With PBEsol, we obtain for NbAs<sub>2</sub> in C2/m (under biaxial strain of +0.5% in the (001) plane) a lowest optical phonon at the zone centre (negative if imaginary) of 131.2 cm⁻¹.
Calculations on Er<sub>5</sub>NiPb<sub>3</sub> in P6<sub>3</sub>/mcm with r2SCAN yield a bulk modulus of 66 GPa.